[r2SCAN+rVV10] YCuSnTeSe2 [Cmcm]: theoretical minimum vertical gap between the valence and conduction bands = 1.13 eV, theoretical Eg^SOC = 0.48 eV
[r2SCAN+rVV10] C12H14FeN2O2S2 [P-1]: me* = 8.80 mₑ
[r2SCAN+U] Cs3PuBr6 [P21/c]: theoretical Eg = 2.04 eV
[r2SCAN+U+rVV10] CoSn2O2F3 [Pc]: highest magnetic moment on any atom = 2.63 μB, E(lowest non-FM order) − E(FM) = -12.5 meV per magnetic atom
[r2SCAN] MgRhIn2 [Cmcm]: mean Bader effective charge QB of Mg = 1.54 e, mean Bader effective charge QB of Rh = -1.62 e, mean Bader effective charge QB of In = 0.04 e
[r2SCAN] delta′-LiAl3 (110) surface [Pm-3m], terminated by half a plane of Al, with LiAl beneath: surface energy γ = 0.94 J/m²
[OFR2] TiTaFe4Al2 [P4/mmm]: atomic volume = 12.4 A^3/atom
[r2SCAN] zinc-blende AlAs [F-43m], Si on Al's site next to Si on Al's site: metastable transition level ε(2+/+) measured from the VBM = 1.47 eV, metastable transition level ε(+/0) measured from the VBM = 1.48 eV
[r2SCAN+rVV10] amorphous Sb24Ge18S58 (remark: a learned potential made the glass): volumetric mass density = 3.66 g/cm^3
[HSE06] CsHgRuCl6 [P312]: theoretical minimum vertical gap between the valence and conduction bands = 1.90 eV
[r2SCAN with HSE06 band edges] MgBeS2 [I-42d], H interstitial defect (H_i), in the growth that favours it most: formation energy for EF in the middle of the band gap = 2.03 eV
[r2SCAN] SrCaGa2Si2 [P63/mmc]: unscreened Drude plasma energy = 3.11 eV, minimum unscreened ħω_p over polarizations = 3.06 eV, lowest-energy plasmon = 13.34 eV, solar absorptivity of the opaque material = 55 %, T_lum (film thickness 10 nm) = 28 %, width of the energy range where the principal components of Re ε differ in sign = 0.10 eV
[r2SCAN] La2Pt4Zn3In [P-4m2]: ε2^inter(3 eV) = 12, ε2^inter(5 eV) = 6.6
[r2SCAN] VIrSi [P-6m2]: elastic shear modulus = 89.1 GPa, E-modulus = 235 GPa, Poisson's ratio = 0.32, crystal density = 11 g/cm^3, bulk modulus −V(∂P/∂V) = 206 GPa, universal anisotropic index = 1.1
[r2SCAN] CoCu [R-3m]: Co 3d PDOS per atom integrated over occupied states = 7.8, occupied Co 3d band center relative to the Fermi level = -2.70 eV, Cu 3d PDOS per atom integrated over occupied states = 9.8, occupied Cu 3d band center relative to the Fermi level = -3.12 eV
[r2SCAN+rVV10] ordered WSe1.5S0.5 [P-6m2]: energy above the ground-state hull = 10 meV atom⁻¹, E_coh = 5.34 eV atom⁻¹, crystal density = 8.81 g/cm^3, spin-orbit-corrected formation energy per atom = -0.655 eV atom⁻¹